Simulation summary

* Hf3Mn2Au (P4/mmm): r²SCAN slope of ln(magnetic moment) vs. ln(volume) 1.82, bulk modulus 87.8 GPa